Calculated properties

[MACE-MPA-0 (machine-learned potential)] SnCoLa₅ in P4/mmm, #123: unit cell volume = 206.7 Å³, number of atoms in the cell = 7, volume per atom = 29.52 Å³
[r2SCAN+rVV10] SnAu₄Sr₂Sb₃ in P4̄m2, #115: unit cell volume (10 atoms) = 252.3 Å³
[DFT (PBEsol)] SrO₂ in Immm, #71: cell volume V (6 atoms) = 89.97 Å³
[PET-OMAD-S (machine-learned potential)] rock-salt InP: unit-cell volume (Z = 4) = 162.9 Å³, volume per atom = 20.36 Å³
[RPBE] Rb₄GeP₄S₁₂ in C2/c, #15: unit cell volume = 2969 Å³, number of formula units Z = 4
[PET-OMAD-S (machine-learned potential)] Au₃Rh₂Y₃ in P6̄2m, #189: unit cell volume = 160.5 Å³, number of atoms in the cell = 8
[DFT-LDA] zinc-blende ZnS: unit-cell volume = 151.7 Å³, number of atoms in the cell = 8, volume per atom = 18.96 Å³
[DFT (PBEsol)] Co₃MoW₂ in Pmm2, #25: unit cell volume = 76.95 Å³, number of atoms in the cell = 6
[DFT (PBEsol)] Si2Sn in P4/nmm: unit cell volume (6 atoms) = 141.3 Å³, volume per atom = 23.54 Å³
[DFT (PBEsol)] CdPt₂Y₂ in C2/m, #12: cell volume V = 211.4 Å³, number of formula units Z = 2
[DFT (PBEsol)] AlMn₂ in I4/mmm, #139: volume of the unit cell (Z = 2) = 67.26 Å³
[r2SCAN meta-GGA] Mn2Au3Si in P63/mmc: cell volume V (12 atoms) = 203.2 Å³
[DFT (PBE)] ordered Ga₀.₂₅Sc₀.₇₅N in Pmm2, #25: volume of the conventional unit cell = 104.5 Å³, number of atoms in the cell = 8
[HSE06 hybrid DFT] Bi3AsTe6 in R3m: cell volume V (hexagonal axes, 30 atoms) = 1030 Å³
[DFT (PBEsol)] InGaBAlAs₄ in Pm, #6: unit cell volume = 172.1 Å³, number of atoms in the cell = 8
[DFT (PBEsol)] TaLi₃O₄ in Pmn2₁, #31: cell volume V (16 atoms) = 178.1 Å³